Computed values

ThCr$_{2}$Si$_{2}$C (P4/mmm, tetragonal) was studied in r2SCAN+rVV10, where its cell volume (Z = 1) equals 86.28 Å³.
intermetallic Cs$_{2}$KNaSn$_{4}$ (Cmcm, orthorhombic) was studied in r²SCAN, where its cell volume equals 1361 Å³ and its number of atoms in the cell equals 32.
Within PET-OMAD-S (machine-learned potential), intermetallic Ta$_{4}$Au (Fmmm, orthorhombic) is found to have a cell volume of 348.6 Å³ and a number of atoms in the cell of 20.
Within LDA, indium gallium aluminum arsenide (In$_{2}$GaAlAs$_{4}$) (Cm, monoclinic) is found to have a cell volume of 397.8 Å³ and a number of formula units Z of 2.